Simulation summary

Within r²SCAN, RbBiTe2 (rubidium bismuth telluride) (R-3m, No. 166) is found to have a density of 5.82 g cm⁻³, an energy relative to competing phases of -30 meV per atom and a crystal binding energy relative to isolated atoms of 2.62 eV atom⁻¹.